{"formula": "intermetallic CaSr3Pd", "sg": "I4mm, no. 107", "xc": "r2SCAN", "unit cell volume (10 atoms) [Å³]": 439.8}
{"formula": "barium lithium bismuth telluride (BaLiBiTe3)", "sg": "P2_1/m, no. 11", "xc": "PBEsol", "unit cell volume (Z = 2) [Å³]": 401.4}
{"formula": "cubic AgTaO3", "xc": "SCAN+rVV10", "unit cell volume (Z = 1) [Å³]": 61.44}
{"formula": "cubic GeTe", "xc": "PET-OMAD-S (machine-learned potential)", "unit cell volume [Å³]": 205.2, "number of atoms in the cell": 8}
{"formula": "Ni3Al", "sg": "Pmmn", "xc": "PET-OMat-S (machine-learned potential)", "unit cell volume (8 atoms) [Å³]": 90.29, "volume per atom [Å³]": 11.29}
{"formula": "hafnium titanium niobium germanide (HfTiNbGe)", "sg": "P4mm, no. 99", "xc": "HSE06", "unit cell volume (4 atoms) [Å³]": 70.87}
{"formula": "Zr4ON3", "sg": "Cmmm", "xc": "r2SCAN", "unit cell volume [Å³]": 193.8, "number of formula units Z": 2}
{"formula": "scandium titanium nickel carbide (ScTiNi2C4)", "sg": "P4mm, no. 99", "xc": "r2SCAN", "unit cell volume [Å³]": 77.84, "number of formula units Z": 1}
{"formula": "intermetallic LaMn2", "sg": "Fd-3m, no. 227", "xc": "vdW-DF", "remark": "not the ground state", "unit cell volume [Å³]": 496.3, "number of formula units Z": 8}
{"formula": "tantalum niobium nitride (Ta2NbN3)", "sg": "Amm2, no. 38", "xc": "r²SCAN+rVV10+SOC", "unit cell volume (Z = 2) [Å³]": 128.8}
{"formula": "intermetallic Na2Au", "sg": "I4/mcm, no. 140", "xc": "PBEsol", "unit cell volume [Å³]": 295.3, "number of atoms in the cell": 12}
{"formula": "Mg6SeTe5", "sg": "P3m1, no. 156", "xc": "LDA", "unit cell volume (12 atoms) [Å³]": 381.7}
{"formula": "CdAs2", "sg": "I4122", "xc": "PBEsol", "unit cell volume [Å³]": 296.0, "number of atoms in the cell": 12}
{"formula": "macedonite (PbTiO3)", "xc": "BLYP", "unit cell volume [Å³]": 74.53, "number of formula units Z": 1, "volume per atom [Å³]": 14.91}
{"formula": "YScCTe", "sg": "P-3m1, no. 164", "xc": "BEEF-vdW", "unit cell volume (8 atoms) [Å³]": 163.6, "volume per atom [Å³]": 20.45}
{"formula": "intermetallic MgYGa", "sg": "P-62m, no. 189", "xc": "LDA", "unit cell volume [Å³]": 190.5, "number of formula units Z": 3, "volume per atom [Å³]": 21.16}